Calculated properties

r²SCAN run on YMg4Pd in Pmma, interstitial Al (remark: with one Pd atom pushed out of its site) finished: single-Al insertion potential = -0.19 V, excess volume of the cell with one added Al atom over the pristine cell = 19.2 Å^3